Computed values

When Sr2ZrPt4Ga3 (No. 115) is calculated with r2SCAN, the density of states at the Fermi level with spin-orbit coupling is 0.66 per eV per atom.

We ran r2SCAN on V5W5Mo2 (No. 12) and found that its density of states at the Fermi level with spin-orbit coupling is 0.61 per eV per atom.

We ran r2SCAN on BaIrSi2 (No. 166) and found that its density of states at the Fermi level with spin-orbit coupling is 0.66 per eV per atom.

When Pt2RhAl (No. 65) is calculated with r2SCAN, the density of states at the Fermi level with spin-orbit coupling is 0.67 per eV per atom and the E_coh with spin-orbit coupling is 5.38 eV atom⁻¹.

When PtBiAs (P213) is calculated with r2SCAN, the density of states at the Fermi level with spin-orbit coupling is 0.10 per eV per atom.

When CsBa2SnS4 (No. 63) is calculated with r2SCAN+rVV10, the density of states at the Fermi level with spin-orbit coupling is 0.05 per eV per atom.

When CsNiPaS3 (No. 11) is calculated with r2SCAN+rVV10, the density of states at the Fermi level with spin-orbit coupling is 0.50 per eV per atom.

We ran r2SCAN+rVV10 on Co3PdTe8 (C2/m) and found that its density of states at the Fermi level with spin-orbit coupling is 0.39 per eV per atom.

We ran r2SCAN on NiRu2Pt8 (No. 12) and found that its density of states at the Fermi level with spin-orbit coupling is 1.15 per eV per atom and its E_coh with spin-orbit coupling is 5.29 eV atom⁻¹.

When Sc8Sn (No. 139) is calculated with r2SCAN, the density of states at the Fermi level with spin-orbit coupling is 1.19 per eV per atom.

We ran r2SCAN on Nb6OsPt (No. 200) and found that its density of states at the Fermi level with spin-orbit coupling is 0.58 per eV per atom and its E_coh with spin-orbit coupling is 6.79 eV atom⁻¹.

We ran r2SCAN on Cr4PuSe8 (No. 166) and found that its density of states at the Fermi level with spin-orbit coupling is 0.56 per eV per atom.

We ran r2SCAN on In7Sn5 (Pmm2) and found that its density of states at the Fermi level with spin-orbit coupling is 0.48 per eV per atom.

When Cs3Ce2SnS6 (C2/m) is calculated with r2SCAN+rVV10, the density of states at the Fermi level with spin-orbit coupling is 0.90 per eV per atom.

When CaHgSn (P63/mmc) is calculated with r2SCAN, the density of states at the Fermi level with spin-orbit coupling is 0.17 per eV per atom.

We ran r2SCAN on Ag3BiSe4 (No. 12) and found that its density of states at the Fermi level with spin-orbit coupling is 0.36 per eV per atom.

We ran r2SCAN on Pr2Pt3Si5 (No. 72) and found that its density of states at the Fermi level with spin-orbit coupling is 0.20 per eV per atom.

When TaPt6Cu5 (No. 65) is calculated with r2SCAN, the density of states at the Fermi level with spin-orbit coupling is 0.33 per eV per atom and the E_coh with spin-orbit coupling is 5.19 eV atom⁻¹.

When CuAu (No. 51) is calculated with r2SCAN, the density of states at the Fermi level with spin-orbit coupling is 0.29 per eV per atom.

We ran r2SCAN on LaPtCuGa5 (No. 44) and found that its density of states at the Fermi level with spin-orbit coupling is 0.36 per eV per atom.

When Ag2Bi (No. 227) is calculated with r2SCAN, the density of states at the Fermi level with spin-orbit coupling is 0.38 per eV per atom.

We ran r2SCAN on Tl3MnCr2S6 (No. 12) and found that its density of states at the Fermi level with spin-orbit coupling is 0.26 per eV per atom.

We ran r2SCAN on Nb6W5Mo (Immm) and found that its density of states at the Fermi level with spin-orbit coupling is 0.57 per eV per atom.

We ran r2SCAN on Eu2RhIr3 (R-3m) and found that its density of states at the Fermi level with spin-orbit coupling is 1.59 per eV per atom.